compound	symmetry	method	remark	result
Bi1 Cs3 Sb1 Y1	#49	r2SCAN	-	phononic thermal conductivity κ_ph parallel to the crystallographic a axis at 300 K from the BTE at the r2SCAN level 0.32 W/(m K); κ_L along b at 300 K (r2SCAN, phonon BTE) 0.27 W/(m K); lattice thermal conductivity along the c axis at 300 K (BTE, r2SCAN) 0.62 W/(m K); mean free path above which phonons carry half of the heat at 300 K (Boltzmann transport, r²SCAN) 9.5 nm; mean κ_lat at 300 K with no phonon–isotope scattering (r2SCAN phonon BTE) 0.40 W/(m K); relative weight of four-phonon processes in the scattering of heat-conducting phonons at 300 K (r2SCAN Boltzmann transport) 12.5 %
As4 Cd1 Ga4 S1	#160	r²SCAN+rVV10	-	phononic thermal conductivity κ_ph parallel to the crystallographic a axis at 300 K from the BTE at the r2SCAN level 18.45 W/(m K); κ_L along b at 300 K (r2SCAN, phonon BTE) 18.45 W/(m K); lattice thermal conductivity along the c axis at 300 K (BTE, r2SCAN) 9.05 W/(m K); mean free path above which phonons carry half of the heat at 300 K (Boltzmann transport, r²SCAN) 79.8 nm; mean κ_lat at 300 K with no phonon–isotope scattering (r2SCAN phonon BTE) 15.68 W/(m K); relative weight of four-phonon processes in the scattering of heat-conducting phonons at 300 K (r2SCAN Boltzmann transport) 15.0 %
La1 O4 Y1	#8	r2SCAN	-	phononic thermal conductivity κ_ph parallel to the crystallographic a axis at 300 K from the BTE at the r2SCAN level 9.18 W/(m K); κ_L along b at 300 K (r2SCAN, phonon BTE) 9.16 W/(m K); lattice thermal conductivity along the c axis at 300 K (BTE, r2SCAN) 6.92 W/(m K); mean free path above which phonons carry half of the heat at 300 K (Boltzmann transport, r²SCAN) 33.1 nm; mean κ_lat at 300 K with no phonon–isotope scattering (r2SCAN phonon BTE) 8.47 W/(m K); relative weight of four-phonon processes in the scattering of heat-conducting phonons at 300 K (r2SCAN Boltzmann transport) 4.8 %
Bi1 Lu1 O2	#166	r2SCAN	without scattering by electrons; metallic, and in good metals electrons carry most of the heat; the lattice part leaves out scattering by electrons, so may be too high	phononic thermal conductivity κ_ph parallel to the crystallographic a axis at 300 K from the BTE at the r2SCAN level 7.39 W/(m K); κ_L along b at 300 K (r2SCAN, phonon BTE) 7.39 W/(m K); lattice thermal conductivity along the c axis at 300 K (BTE, r2SCAN) 6.68 W/(m K); mean κ_lat at 300 K with no phonon–isotope scattering (r2SCAN phonon BTE) 7.16 W/(m K); highest principal lattice thermal conductivity (LTC) at 300 K from an r2SCAN phonon BTE calculation 7.39 W/(m K)
Ir1 O6 Y3	#148	r2SCAN	-	phononic thermal conductivity κ_ph parallel to the crystallographic a axis at 300 K from the BTE at the r2SCAN level 9.50 W/(m K); κ_L along b at 300 K (r2SCAN, phonon BTE) 9.50 W/(m K); lattice thermal conductivity along the c axis at 300 K (BTE, r2SCAN) 6.56 W/(m K); mean free path above which phonons carry half of the heat at 300 K (Boltzmann transport, r²SCAN) 67.1 nm; mean κ_lat at 300 K with no phonon–isotope scattering (r2SCAN phonon BTE) 8.53 W/(m K); relative weight of four-phonon processes in the scattering of heat-conducting phonons at 300 K (r2SCAN Boltzmann transport) 4.0 %
Mg4ZnSe5	R3m	r²SCAN+rVV10	-	phononic thermal conductivity κ_ph parallel to the crystallographic a axis at 300 K from the BTE at the r2SCAN level 15.03 W/(m K); κ_L along b at 300 K (r2SCAN, phonon BTE) 15.03 W/(m K); lattice thermal conductivity along the c axis at 300 K (BTE, r2SCAN) 10.80 W/(m K); mean free path above which phonons carry half of the heat at 300 K (Boltzmann transport, r²SCAN) 69.7 nm; mean κ_lat at 300 K with no phonon–isotope scattering (r2SCAN phonon BTE) 14.57 W/(m K); relative weight of four-phonon processes in the scattering of heat-conducting phonons at 300 K (r2SCAN Boltzmann transport) 16.3 %